DFT results

1. Ta7Pt (I4/mmm): EAM (force field) unit cell volume (Z = 2) 286.8 Å³
2. C14H10B2Cl4O4 (P-1): r2SCAN+D3(BJ) cell volume V 404.0 Å³, number of atoms in the cell 34, volume per atom 11.88 Å³
3. Mn6GaSn (P-6m2): r2SCAN meta-GGA cell volume 125.0 Å³, number of formula units Z 1
4. wurtzite cadmium(II) selenide: PET-OMat-S (machine-learned potential) cell volume V (Z = 2) 119.6 Å³, volume per atom 29.90 Å³
5. Co4Ni3 (P63/m): DFT (PBEsol) conventional cell volume (Z = 2) 145.4 Å³
6. ordered Sn0.25Si0.75O2 (Pmmm): r2SCAN+rVV10 unit-cell volume (12 atoms) 106.1 Å³
7. LaYPt2 (Amm2): r2SCAN meta-GGA cell volume V (8 atoms) 189.5 Å³, volume per atom 23.69 Å³
8. Cs2Ag2HfSe3S (P1): DFT (PBEsol) unit cell volume (9 atoms) 268.1 Å³, volume per atom 29.79 Å³